Calculated properties

tetragonal Hf6TiMnPd4 (space group I4mm, no. 107) (shear strain of +3% between the [110] and [001] directions) was studied in DFT-PBEsol (remark: not the ground state), where its net magnetic moment μ equals 0.2 μ_B/atom.
tetragonal PaBr4 (space group I4_1/amd, no. 141) was studied in r2SCAN+rVV10, where its net magnetic moment μ equals 0.0 μ_B/atom.
Within DFT-r2SCAN, tetragonal Co2Ni3Ag (space group P4/mmm, no. 123) is found to have a net magnetic moment μ of 1.0 μ_B/atom.
tetragonal CsAmTe4 (space group P4/nbm, no. 125) was studied in r2SCAN+rVV10, where its net magnetic moment μ equals 0.0 μ_B/atom.
tetragonal Ta2FeRh (space group P4/mmm, no. 123) was studied in DFT-r2SCAN, where its net magnetic moment μ equals 0.1 μ_B/atom.
Ir8Pd3Hg3CdGa3Al6 (space group Pmm2) was studied in DFT-r2SCAN, where its net magnetic moment μ equals 0.0 μ_B/atom.
tetragonal ErPt5Al2 (space group I4/mmm, no. 139) was studied in DFT-r2SCAN (remark: 4f moments left out), where its net magnetic moment μ equals 0.0 μ_B/atom.
Within DFT-PBEsol, orthorhombic CoNi4Cu3 (space group Cmm2, no. 35) is found to have a net magnetic moment μ of 0.4 μ_B/atom.
Within DFT-r2SCAN, cubic PbLa3I3 (space group I4_132, no. 214) is found to have a net magnetic moment μ of 0.0 μ_B/atom.
Within DFT-r2SCAN, CaFeO2 (space group P-421m) is found to have a net magnetic moment μ of 0.0 μ_B/atom.
Within r2SCAN+rVV10, Rb2CuSb (space group Cmcm) is found to have a net magnetic moment μ of 0.0 μ_B/atom.
hexagonal SrLa3Rh (space group P6_3/mmc, no. 194) was studied in DFT-r2SCAN, where its net magnetic moment μ equals 0.2 μ_B/atom.
Li2ScNpF8 (space group C2) was studied in DFT-r2SCAN, where its net magnetic moment μ equals 0.3 μ_B/atom.
Li2GaVO4 (space group P-1) was studied in r2SCAN+U, where its net magnetic moment μ equals 0.0 μ_B/atom.
TiTa2Fe8Al (space group R3m) was studied in DFT-r2SCAN, where its net magnetic moment μ equals 1.2 μ_B/atom.
Within DFT-r2SCAN, TiTa2Cr (space group P4/mmm) is found to have a net magnetic moment μ of 0.0 μ_B/atom.